Simulation summary

crystal; symmetry; theory; result
alpha-tellurium(IV) oxide; -; LDA; "unit cell volume (12 atoms) 164.8 Å³; volume per atom 13.73 Å³"
EuCo2P2; I4/mmm, No. 139; r²SCAN; cell volume (10 atoms) 154.2 Å³
Al2In2P3As; Amm2, No. 38; MACE-MPA-0 (machine-learned potential); "volume of the conventional unit cell 385.5 Å³; number of formula units Z 2; volume per atom 24.09 Å³"
W2GeSi3; Amm2, No. 38; PBE; "unit cell volume 169.3 Å³; number of formula units Z 2"
Heusler HfPd2Sn; -; vdW-DF3-opt2; "cell volume V 281.6 Å³; number of formula units Z 4"
CuPt-ordered Ga2PAs; -; PET-OMat-S+D3(BJ) (machine-learned potential); "unit cell volume (hexagonal axes) 258.3 Å³; number of formula units Z 3; volume per atom 21.52 Å³"
thio-LISICON Li4GeS4; -; PBE+D3; unit cell volume (36 atoms) 638.3 Å³
Fe2RuNi; P2/m, No. 10; SevenNet-l3i5 (machine-learned potential); unit cell volume (4 atoms) 48.06 Å³